DFT results

CaRuO4 [I4_1/amd] / DFT-HSE06 / magnetization M: 0.0 μ_B/atom
Sr2IrZnGe6 [P4mm] / DFT-r2SCAN / E_f: -0.4 eV/atom
zinc orthostannate (Zn2SnO4) [Cmmm], H interstitial defect (H_i) / r²SCAN with HSE06 band edges / (0/+1) charge transition level above the VBM: 2.47 eV / donor ionization energy (0/+1): 0.01 eV
Ca5AgGa2 [I4/mcm] / DFT-r2SCAN / volume-specific absorption cross-section σ_abs/V of a small sphere in H₂O (400–700 nm): 42 μm²/μm³ / volume-specific absorption cross-section σ_abs/V of a small sphere in H₂O (700–1350 nm): 6.1 μm²/μm³
Sr5La5CuNi4O20 [P1] / r²SCAN+U / E_f: -2.6 eV/atom
BaMg6Al2 [P4/mmm] / DFT-r2SCAN / real relative permittivity (n² − k²) at 633 nm: -18 / imaginary relative permittivity (2nk) at 633 nm: 23
SrZnOsO5 [P-1] / DFT-HSE06 / computed smallest direct band-gap energy Eg,dir: 1.06 eV
Ca2BiInO6 [P2_1/c] / DFT-r2SCAN / constant-volume specific heat capacity at 298 K: 0.407 J/(g K)
MgGeAs2 [I-42d], at 1 GPa / DD-PBE0 / computed band gap: 1.3 eV
Ca2La3 [R-3m] / DFT-r2SCAN / volume scaling exponent of the magnetic moment: 1.58 / bulk modulus: 20.2 GPa
CrSeS [P-6m2] / r²SCAN+rVV10 / bulk modulus K: 40 GPa
MgF2 (101) [P4_2/mnm]/GeSe (100) [Pnma] interface, fit 2 / r²SCAN+rVV10 with HSE06 band edges / ΔEv (MgF2 relative to GeSe): -5.94 eV / ΔEc (MgF2 relative to GeSe): 2.36 eV
BiGaIr2S6 [P2_1/m] / r²SCAN shifted to the HSE06 gap / computed absorption edge offset above Eg: 0.36 eV / threshold energy for direct absorption of 10 per micrometer: 2.38 eV / direct absorption coefficient at 589 nm: 2.5 per μm / maximum theoretical PV efficiency for a 0.5-micrometer-thick absorber (direct absorption only): 17.7 %
anti-K2NiF4-type K4OBr2 / r²SCAN+rVV10 / modulus of rigidity (G): 10 GPa / Young modulus: 25 GPa
RbCeZnTe3 [Cmcm] / r²SCAN+rVV10 / mean atomic volume: 36 Å^3/atom
α-tin monoxide / HSE06 + spin-orbit coupling / thermoelectric power of the undoped crystal at 300 K: -331 μV K⁻¹ / thermoelectric power of the undoped crystal at 600 K: -184 μV K⁻¹ / thermoelectric power of the undoped crystal at 900 K: -138 μV K⁻¹